- trigonal CdHgS3Zn [P3m1]: PET-MAD-S 1.6 (machine-learned potential) cell volume V 141.4 Å³, number of atoms in the cell 6
- monoclinic C4Mo2NbTa [Cm]: r²SCAN unit-cell volume 174.9 Å³, number of formula units Z 2
- tetragonal ordered PbSe0.5S0.5 [P4/mmm]: PBEsol volume of the conventional unit cell 108.4 Å³, number of atoms in the cell 4, volume per atom 27.10 Å³
- orthorhombic Cd4SnTe5 [Immm]: HSE06 unit cell volume 572.4 Å³, number of formula units Z 2
- tetragonal Cu3La2NiSi4 [P-4m2]: r²SCAN unit cell volume (Z = 1) 168.2 Å³
- tetragonal MnPd5Sn [P4/mmm]: r²SCAN conventional cell volume (7 atoms) 116.5 Å³
- cubic Au4PtU [F-43m]: PBEsol unit cell volume 443.0 Å³, number of formula units Z 4, volume per atom 18.46 Å³
- WSiC2 [P63mc]: PBE volume of the unit cell 94.31 Å³, number of atoms in the cell 8